Formula; Symmetry; Case; Functional; Remark; Energy of formation [eV/atom]
Cs3Tl2InO6; C2/m, No. 12; -; r2SCAN meta-GGA; -; -1.2
Ti2Pd9Bi; P4/mmm, No. 123; -; r2SCAN meta-GGA; -; -0.5
Cd0.636Mg0.364Se; P63mc, No. 186; substitutionally disordered alloy; r2SCAN+rVV10; -; -1.0
LiRh3Cd4; I4/mmm; -; r2SCAN meta-GGA; -; -0.2
CdPbPAs; I212121, No. 24; -; DFT (PBEsol); -; 0.1
Sc2Au2In; P4/mbm, No. 127; -; r2SCAN meta-GGA; -; -0.8
YZrBi; I4/mmm, No. 139; -; HSE06 hybrid DFT; -; -0.7
Ra2BrCl3; P-4m2, No. 115; -; r2SCAN+rVV10; -; -2.8
Sc2AsSe; P4/mmm; -; PET-OMAD-S (machine-learned potential); -; -1.6
ZrSe3; P21/m, No. 11; -; revPBE+D3; -; -1.1
LaZnAl2Sn; I4mm, No. 107; -; DFT (PBEsol); -; -0.4
ScHfTa2C4; P2/m, No. 10; -; r2SCAN meta-GGA; -; -0.9
Sr2AgZn3Si4; P-4m2, No. 115; -; r2SCAN meta-GGA; -; -0.3
La2C; R-3m; no spin; rev-vdW-DF2; -; -0.2
LiBa2CuP2; P-6m2, No. 187; -; N12; -; -0.7
Ga2Se2S; Cc, No. 9; -; r2SCAN meta-GGA; -; -0.7
MnPd3Zn; Cmcm, No. 63; -; r2SCAN meta-GGA; -; -0.5
La3Pt; Cmcm; -; r2SCAN meta-GGA; -; -0.7
NbCu4; P2/m, No. 10; -; r2SCAN meta-GGA; -; 0.0
K2Ga3; I4/mmm, No. 139; -; r2SCAN meta-GGA; -; -0.2
Ta2Pd4Hg3; C2/m, No. 12; -; DFT (PBEsol); -; -0.1
Sr2FeGeO6; Fm-3m, No. 225; -; r2SCAN+U; -; -2.4
Ti4Be5Si3; Pmn21, No. 31; -; r2SCAN meta-GGA; -; -0.5
Y4PtAsSe2; P2/m, No. 10; -; r2SCAN meta-GGA; -; -1.8
Zr7NbPd2; Amm2, No. 38; -; WC; doubtful: it includes the strain energy of another functional's geometry; -0.3
LaGa2Bi; P4/mmm, No. 123; -; r2SCAN+rVV10; -; -0.5
Mg5CdO6; P4/mmm, No. 123; -; MACE-MPA-0 (machine-learned potential); -; -2.5
Cs2TiCu2Po4; C222; -; r2SCAN+rVV10; -; -0.6
FrNa2Cu3P2; R-3m, No. 166; -; r2SCAN meta-GGA; -; -0.4
KAg2PTe4; I-42m; -; HSE06 hybrid DFT; -; -0.3
LiInThTe3; Cmcm, No. 63; -; r2SCAN+rVV10; -; -1.0
SrMgPF; Cmcm, No. 63; -; r2SCAN meta-GGA; -; -2.1